| Compound | Symmetry | System | Functional | Remark | net magnetic moment μ [μB/atom] |
|---|---|---|---|---|---|
| monoclinic Ir₂MoO₇ | P2₁ | - | r2SCAN+rVV10 | the magnetic order is undecided | 0.01 |
| orthorhombic CePa₂O₇ | Immm | - | r2SCAN+rVV10 | - | 0.00 |
| Fe2Ir4Pt3 | C2/m | - | HSE06 | not the ground state | 0.98 |
| hexagonal Mn₃Ge(101̄1) surface | P6₃/mmc | 9.0 Å film | HISS | - | 2.43 |
| rhombohedral Sr₂Fe₃Sb(PO₄)₆ | R3 | - | r2SCAN+U | - | 0.14 |
| trigonal V₂ReS₄Se₂ | P3m1 | on the lattice of Ta2ReS4Se2 | r2SCAN+D3(BJ) | - | 0.32 |
| orthorhombic Sc₂Mn₃Fe | Cmcm | - | r2SCAN | the magnetic order is undecided | 0.58 |
| orthorhombic Zn₃Ir₃Co₂ | Pmmn | 2 + 2 superlattice | HSE06 | doubtful: the cell isn't fully relaxed | 0.56 |
| monoclinic manganese mononitride (MnN) | C2 | - | r2SCAN | - | 0.08 |
| monoclinic CsZnMnCl₅ | C2/c | - | r2SCAN+U+rVV10 | - | 0.00 |
| Hf₆AgSb₂ | - | slab model of the (101̄0) surface, about 13 Å thick (on the ordered crystal's own axes), with Ti for the outermost Hf | PBEsol | doubtful | 0.21 |
| tetragonal HgMn(SeCN)₄ | I4̄ | - | r2SCAN | - | 0.00 |